At the r²SCAN with HSE06 band edges level, the Cuᵢ defect in Ge(SO₃)₂ in P2₁/c (remark: further charges may be stable) shows a zero-phonon line for electron capture in charge state +2 of 3.80 eV, a reorganization energy for electron capture by the q = +2 defect of 0.78 eV, a mean phonon energy ħω for electron capture at q = +2 of 70 meV, a classical activation energy for non-radiative electron capture by a centre of charge +2 of 2.91 eV, a PL band maximum ħω_max for radiative capture of a CBM electron in charge state +2 of 3.02 eV and an emission bandwidth at room temperature for electron capture by a center of charge +2 of 0.59 eV.
According to r²SCAN with HSE06 band edges, the Oᵢ defect in silver tantalate in R3̄c has a zero-phonon line for electron capture in charge state -1 of 1.75 eV, a reorganization energy for electron capture by the q = -1 defect of 0.61 eV, a PL band maximum ħω_max for radiative capture of a CBM electron in charge state -1 of 1.14 eV and an emission bandwidth at room temperature for electron capture by a center of charge -1 of 0.47 eV.